{"compound": "Mo4W3Nb4(110)", "space_group": "C2/m", "system": "13.3 Å thick film", "method": "DFT (LDA)", "remark": "doubtful: it includes the strain energy of another functional's geometry", "surface energy [J/m²]": 3.43}
{"compound": "CuAuPt2(10-10)", "space_group": "R-3m", "system": "8.0 Å thick film", "method": "DFT (r2SCAN)", "surface energy [J/m²]": 1.72}
{"compound": "OsTaZr(013)", "space_group": "Imma", "method": "DFT (r2SCAN)", "surface energy [J/m²]": 2.76}
{"compound": "ordered AlSb0.75As0.25(331)", "space_group": "P-43m", "method": "r2SCAN+rVV10", "remark": "may be polar", "surface energy [J/m²]": 0.96}